Computed values

| Formula | Space group | Case | Functional | Wave-like tunneling fraction of κ_L at 300 K from the HSE06 Boltzmann transport equation with one element's atomic mass altered [%] | Γ_4ph/Γ_total of heat-carrying modes (300 K, BTE, HSE06, modified mass for one element) [%] | Phonon mean free path at 50% cumulative lattice thermal conductivity at 300 K (BTE, HSE06, one element's mass changed) [nm] | a-axis lattice thermal conductivity at 300 K (BTE, HSE06, atomic mass of one element modified) [W/(m·K)] | BTE-calculated LTC along the b axis at 300 K using the HSE06 hybrid functional with one element assigned a different mass [W/(m·K)] | c-axis κ_L at 300 K (HSE06, phonon BTE, one element's mass modified) [W/(m·K)] |
|---|---|---|---|---|---|---|---|---|---|
| tetragonal potassium mercury selenide K2HgSe2 | I4/mmm, tetragonal | temperature: 300, mass of: K, mass: 133.0 | Boltzmann equation in the hybrid HSE06, with K's mass set to 133 | 7.39 | 25.1 | 11.0 | 0.91 | 0.91 | 0.79 |